First-principles data

crystal  symmetry  method  result
Pb$_{3}$S$_{4}$Sn  Pm$\bar{3}$m  SevenNet-l3i5 (machine-learned potential)  unit cell volume 212.4 Å³; number of formula units Z 1; volume per atom 26.55 Å³
Tb4RuTe  Pnma  r2SCAN meta-GGA  unit cell volume (Z = 4) 634.3 Å³
CuPd$_{2}$Zr  I4/mmm  r2SCAN meta-GGA  unit cell volume 123.9 Å³; number of formula units Z 2; volume per atom 15.49 Å³
AgGaMn$_{2}$Te$_{4}$  I$\bar{4}$2m  HSE06 hybrid DFT  unit cell volume (Z = 2) 506.0 Å³; volume per atom 31.62 Å³